Task: estimate the r2SCAN with HSE06 band edges result for an oxygen vacancy in O14P5Sb (space group Pnma) (site 8d at 0.12 0.5 0.68, in the growth that favours it most) (remark: further charges may be stable).
Answer: formation energy E_f of the defect with charge +2 for a Fermi level at the top of the valence band -4.58 eV, formation energy E_f of the defect with charge 0 for a Fermi level at the top of the valence band 1.25 eV, formation energy E_f of the defect with charge -1 for a Fermi level at the top of the valence band 5.79 eV and formation energy E_f of the defect with charge -2 for a Fermi level at the top of the valence band 9.13 eV

Task: estimate the r2SCAN+rVV10 with HSE06 band edges result for interstitial Li in h-BN (space group P63/mmc) (in the growth that favours it most) (remark: further charges may be stable; The perfect crystal gains by a distortion that a defect or a carrier set off in another calculation, so it is probably unstable at 0 K, and these numbers are for the undistorted form).
Answer: formation energy E_f of the defect with charge +1 for a Fermi level at the top of the valence band -2.40 eV

Task: estimate the r2SCAN with HSE06 band edges result for the fluorine self-interstitial in PbCl2-type calcium difluoride (in the growth that favours it most).
Answer: formation energy E_f of the defect with charge +1 for a Fermi level at the top of the valence band 1.03 eV, formation energy E_f of the defect with charge 0 for a Fermi level at the top of the valence band 2.45 eV and formation energy E_f of the defect with charge -1 for a Fermi level at the top of the valence band 5.09 eV

Q: What does r2SCAN with HSE06 band edges give for O on Te's site in RuAsTe (space group P21/c) (in the growth that favours it most) (remark: further charges may be stable)?
A: The formation energy E_f of the defect with charge +2 for a Fermi level at the top of the valence band is 1.94 eV, the formation energy E_f of the defect with charge +1 for a Fermi level at the top of the valence band is 2.14 eV, the formation energy E_f of the defect with charge 0 for a Fermi level at the top of the valence band is 2.31 eV and the formation energy E_f of the defect with charge -1 for a Fermi level at the top of the valence band is 3.66 eV.